crystal; symmetry; theory; remark; result
Ga₄Sc₂Ca₄O₁₃; I4̄2m; TM; doubtful: the cell isn't fully relaxed; cell volume (Z = 2) 767.9 Å³
Zn2SiO4; R-3; LDA; -; conventional cell volume (hexagonal axes, Z = 18) 1511 Å³
Mg₄As₂BrCl; P2/m; PBE+D3; -; "unit cell volume 178.7 Å³; number of formula units Z 1; volume per atom 22.33 Å³"
beryllium selenide; P6₃/mmc; HSEsol; -; conventional cell volume (4 atoms) 57.44 Å³